First-principles data

r2SCAN meta-GGA gives PmZn3P3 (#194) a m_h (∥ ab) of 0.36 m_0 and a hole effective mass along c of 0.70 m_0. r2SCAN+rVV10 gives Cs2CdZrS4 (#70) an effective mass of holes in the a direction of 1.7 m_0, a hole eff. mass (b direction) of 5.5 m_0 and a hole effective mass along c of 15 m_0. r2SCAN+U+rVV10 predicts that RbYCo2Cl8 (C2/m) has a valence-band hole effective mass at an angle of 13° to the reciprocal axis a* of 9.8 m_0, a hole eff. mass (b direction) of 15 m_0 and a m* of holes at 13° from the c-axis of 32 m_0. r2SCAN+U gives SrCaMnNbO6 (#119) a m_h (∥ ab) of 1.9 m_0 and a hole effective mass along c of 0.32 m_0. r2SCAN+U predicts that KPb2MoF8 (#10) has a hole effective mass at 11° from [101] of 6.9 m_0, an effective mass of holes at 23° to the a-axis of 20 m_0 and a hole eff. mass (b direction) of 22 m_0. r2SCAN meta-GGA predicts that TlAcTeO6 (P-31c) has a m_h (∥ ab) of 7.5 m_0 and a hole effective mass along c of 4.3 m_0. r2SCAN+rVV10 gives BPS4 (I222) an effective mass of holes in the a direction of 0.93 m_0, a hole eff. mass (b direction) of 1.8 m_0 and a hole effective mass along c of 4.5 m_0. r2SCAN meta-GGA gives LiTlMoO4 (#8) a hole eff. mass (b direction) of 1.4 m_0, a m* of holes at 8° from the normal to (001) of 1.8 m_0 and an effective mass of holes at 8° to the a-axis of 5.7 m_0. r2SCAN+rVV10 predicts that Ba8P3NBr4 (#166) has a m_h (∥ ab) of 5.3 m_0 and a hole effective mass along c of 18 m_0. r2SCAN+rVV10 predicts that C18H16N2O2S2 (#2) has a m_h* (5° from b) of 1.5 m_0 and a valence-band hole effective mass at an angle of 6° to the reciprocal axis a* of 7.6 m_0. r2SCAN+rVV10 gives KReH2Cl8 (#2) an effective mass of holes at 2° to the a-axis of 1.9 m_0 and a m_h* (10° from b) of 15 m_0. r2SCAN meta-GGA gives CaBi2O(PO4)2 (#62) a hole eff. mass (b direction) of 1.1 m_0 and an effective mass of holes in the a direction of 12 m_0.